Calculated properties

Experiment gives PbFCl (P4/nmm) a standard entropy of 121.8 J/(mol K) (298 K). With DFT (PBEsol), we obtain for matlockite PbFCl an absolute entropy at 298.15 K of 117.51 J/(mol K). With PBEsol, harmonic, we obtain for Sc2MoC2N [P63/mmc] (at: M) a top-to-bottom frequency ratio of the lowest-lying gap in the PBEsol phonon spectrum (1 when there is no gap) of 1, a phonon zero-point energy (ZPE) with the PBEsol functional of 72.8 meV/atom, a S_vib (298 K, PBEsol) of 94.2 J/(mol K) and a PBEsol minimum phonon frequency at M (imaginary frequencies shown as negative) of 87 1/cm.